Simulation summary

At the r2SCAN+rVV10 level, C18H13Cl2NO3 (#2) shows a mean Bader basin volume (C) of 9.7 Å³, a mean Bader basin volume (H) of 6.5 Å³, a mean Bader basin volume (O) of 15.0 Å³, a mean Bader basin volume (N) of 15.3 Å³ and a mean Bader basin volume (Cl) of 29.7 Å³.
At the r2SCAN+rVV10 level, La6GeSb2Se3 (#12) shows a mean Bader basin volume (La) of 24.0 Å³, a mean Bader basin volume (Ge) of 37.4 Å³, a mean Bader basin volume (Sb) of 42.2 Å³ and a mean Bader basin volume (Se) of 35.0 Å³.
At the r2SCAN meta-GGA level, LaRhPtGa2 (#129) shows a mean Bader basin volume (La) of 21.2 Å³, a mean Bader basin volume (Rh) of 22.6 Å³, a mean Bader basin volume (Pt) of 22.4 Å³ and a mean Bader basin volume (Ga) of 14.8 Å³.
According to r2SCAN meta-GGA, ZrPdSn (#62) has a mean Bader basin volume (Zr) of 15.9 Å³, a mean Bader basin volume (Pd) of 20.3 Å³ and a mean Bader basin volume (Sn) of 23.2 Å³.
At the r2SCAN meta-GGA level, Ba2NbN3 (#15) shows a mean Bader basin volume (Ba) of 26.1 Å³, a mean Bader basin volume (Nb) of 12.1 Å³ and a mean Bader basin volume (N) of 18.9 Å³.
According to r2SCAN meta-GGA, La5Pt2O12 (C2/m) has a mean Bader basin volume (La) of 19.0 Å³, a mean Bader basin volume (Pt) of 12.4 Å³ and a mean Bader basin volume (O) of 14.5 Å³.
According to r2SCAN+U, Mg30NiMnO32 (#123) has a mean Bader basin volume (Mg) of 4.5 Å³, a mean Bader basin volume (Ni) of 8.7 Å³, a mean Bader basin volume (Mn) of 9.0 Å³ and a mean Bader basin volume (O) of 14.0 Å³.
According to r2SCAN+rVV10, double perovskite Cs2AgAsBr6 has a mean Bader basin volume (Cs) of 37.8 Å³, a mean Bader basin volume (Ag) of 18.7 Å³, a mean Bader basin volume (As) of 15.9 Å³ and a mean Bader basin volume (Br) of 35.0 Å³.
At the r2SCAN meta-GGA level, AgZn7 (#225) shows a mean Bader basin volume (Ag) of 17.4 Å³ and a mean Bader basin volume (Zn) of 14.1 Å³.
According to r2SCAN meta-GGA, NbVNi (Amm2) has a mean Bader basin volume (Nb) of 15.6 Å³, a mean Bader basin volume (V) of 11.9 Å³ and a mean Bader basin volume (Ni) of 14.0 Å³.
At the r2SCAN meta-GGA level, Sc5Nb (#65) shows a mean Bader basin volume (Sc) of 18.6 Å³ and a mean Bader basin volume (Nb) of 46.8 Å³.
At the r2SCAN+rVV10 level, CsAgTcCl6 (P-31c) shows a mean Bader basin volume (Cs) of 38.8 Å³, a mean Bader basin volume (Ag) of 19.8 Å³, a mean Bader basin volume (Tc) of 12.4 Å³ and a mean Bader basin volume (Cl) of 31.0 Å³.
At the r2SCAN meta-GGA level, MgAg2Sb (#123) shows a mean Bader basin volume (Mg) of 6.4 Å³, a mean Bader basin volume (Ag) of 21.6 Å³ and a mean Bader basin volume (Sb) of 29.9 Å³.
According to r2SCAN meta-GGA, Gd3Rh2Ag (#123) has a mean Bader basin volume (Gd) of 17.7 Å³, a mean Bader basin volume (Rh) of 25.3 Å³ and a mean Bader basin volume (Ag) of 27.1 Å³.
At the r2SCAN meta-GGA level, CsRbSrF4 (#107) shows a mean Bader basin volume (Cs) of 37.0 Å³, a mean Bader basin volume (Rb) of 28.8 Å³, a mean Bader basin volume (Sr) of 16.1 Å³ and a mean Bader basin volume (F) of 18.8 Å³.
According to r2SCAN+U+rVV10, WBr2Cl2 (C2/m) has a mean Bader basin volume (W) of 13.9 Å³, a mean Bader basin volume (Br) of 30.8 Å³ and a mean Bader basin volume (Cl) of 29.4 Å³.